DFT results

Compound; Space group; Method; Result
Ag7TeSe3; Cm; r²SCAN; "E_hull 59 meV/atom; cohesive energy per atom 2.78 eV/atom; Fermi-level density of states 0.52 per eV per atom; γ_band 13.3 mJ/(mol K²); density 7.23 g/cm^3; DFT+SOC formation energy -0.060 eV/atom"
Nb2Fe3Ge; P63/mmc; r²SCAN; "E_hull 19 meV/atom; cohesive energy per atom 5.36 eV/atom; Fermi-level density of states 0.81 per eV per atom; γ_band 11.40 mJ/(mol K²); density 8.50 g/cm^3"
RhSnS4; P2/m; r²SCAN+rVV10; "E_hull 99 meV/atom; cohesive energy per atom 4.06 eV/atom; Fermi-level density of states 0.41 per eV per atom; γ_band 5.76 mJ/(mol K²); density 4.83 g/cm^3; DFT+SOC formation energy -0.454 eV/atom"
CrIrAl2; Fm-3m; r²SCAN; "E_hull 0.0 meV/atom; cohesive energy per atom 5.14 eV/atom; Fermi-level density of states 0.33 per eV per atom; γ_band 3.12 mJ/(mol K²); density 9.01 g/cm^3; DFT+SOC formation energy -0.681 eV/atom"